First-principles data

Task: estimate the HISS result for Co4WNb (space group F-43m, No. 216).
Answer: magnetic moment 7.92 μB per formula unit

Q: What does r2SCAN+U give for NaLiPu2Br8 (space group P2/m)?
A: The magnetic moment is 0.00 μB per formula unit.

Task: estimate the r2SCAN+U result for VMgO3 (space group Imma, No. 74) (remark: the magnetic order is undecided).
Answer: magnetic moment 1.0 μB per formula unit

Task: estimate the r2SCAN+rVV10 result for La3CoSb (space group Pm-3m).
Answer: magnetic moment 0.00 μB per formula unit

Q: What does DFT (r2SCAN) give for MnNi3O7 (space group P-1, No. 2) (remark: the magnetic order is undecided)?
A: The magnetic moment is 1.00 μB per formula unit.

Q: What does DFT (r2SCAN) give for TlPF6 (space group Fm-3m)?
A: The magnetic moment is 0.00 μB per formula unit.

Q: What does PBE+U give for MnCuRb2F6 (space group Fm-3m, No. 225) (remark: another spin order may be lower)?
A: The magnetic moment is 4.0 μB per formula unit.

Task: estimate the DFT (r2SCAN) result for IrP3H3 (space group C2/m, No. 12).
Answer: magnetic moment 0.00 μB per formula unit

Task: estimate the hybrid DFT (HSE06) result for 1:2 ordered perovskite Ta2CoBa3O9 (remark: other calculations of this phase find no net moment).
Answer: magnetic moment 3.0 μB per formula unit

Q: What does DFT (r2SCAN) give for Fe4NbTi5 (space group P4/mmm, No. 123)?
A: The magnetic moment is 0.00 μB per formula unit.

Q: What does DFT (LDA) give for MnRhCoSi (space group F-43m)?
A: The magnetic moment is 4.96 μB per formula unit.

Q: What does DFT (r2SCAN) give for La2NiRh4Sn3 (space group P-4m2)?
A: The magnetic moment is 0.64 μB per formula unit.

Q: What does DFT (r2SCAN) give for OsTa2C (space group P63/mmc, No. 194)?
A: The magnetic moment is 0.00 μB per formula unit.

Q: What does DFT (r2SCAN) give for hexagonal ZnLiSb?
A: The magnetic moment is 0.00 μB per formula unit.

Q: What does DFT (PBEsol) give for AgUP2 (space group I4/mmm, No. 139) (remark: another spin order may be lower)?
A: The magnetic moment is 1.54 μB per formula unit.

Q: What does DFT (LDA) give for beta-FeB (space group Pnma)?
A: The magnetic moment is 1.10 μB per formula unit.

Task: estimate the DFT (r2SCAN) result for Pd2ZrGe (space group P63/mmc).
Answer: magnetic moment 0.00 μB per formula unit

Task: estimate the DFT (r2SCAN) result for Tl2SiF6 (space group R-3m, No. 166).
Answer: magnetic moment 0.00 μB per formula unit

Task: estimate the r2SCAN+rVV10 result for Cr2FeS4 (space group C2/m, No. 12).
Answer: magnetic moment 0.00 μB per formula unit

Q: What does DFT (PBEsol) give for Nb3CuO8 (space group P-1, No. 2)?
A: The magnetic moment is 0.00 μB per formula unit.

Q: What does BEEF-vdW give for PbMn10Si (space group C2/m, No. 12) (remark: another spin order may be lower)?
A: The magnetic moment is 33.60 μB per formula unit.

Q: What does DFT (PBE) give for ZrF3 (space group Pm-3m, No. 221)?
A: The magnetic moment is 1.0 μB per formula unit.

Q: What does r2SCAN+rVV10 give for GaBiCs2Br6 (space group Fm-3m, No. 225)?
A: The magnetic moment is 0.00 μB per formula unit.

Q: What does DFT (PBEsol) give for CrFeSi2 (space group P21, No. 4) (remark: other calculations of this phase find no net moment)?
A: The magnetic moment is 0.65 μB per formula unit.

Q: What does DFT (r2SCAN) give for Al5MoTi4 (space group P4/m, No. 83)?
A: The magnetic moment is 0.35 μB per formula unit.

Task: estimate the DFT (PBE) result for FeW3 (space group Fm-3m) (remark: another spin order may be lower).
Answer: magnetic moment 1.89 μB per formula unit

Q: What does r2SCAN+rVV10 give for ZrBi2O5 (space group P1, No. 1)?
A: The magnetic moment is 0.00 μB per formula unit.

Task: estimate the PBE+U result for Rb2Mn2O9Se2 (space group R3m, No. 160).
Answer: magnetic moment 0.00 μB per formula unit

Q: What does r2SCAN+U give for AgCoF5 (space group C2/c)?
A: The magnetic moment is 0.00 μB per formula unit.

Q: What does DFT (PBEsol) give for FeN4 (space group P-1)?
A: The magnetic moment is 0.11 μB per formula unit.

Q: What does DFT (r2SCAN) give for SnAl11Mg17 (space group Cm, No. 8)?
A: The magnetic moment is 0.00 μB per formula unit.

Task: estimate the r2SCAN+U result for Zn2CoPoO6 (space group C2/c).
Answer: magnetic moment 3.0 μB per formula unit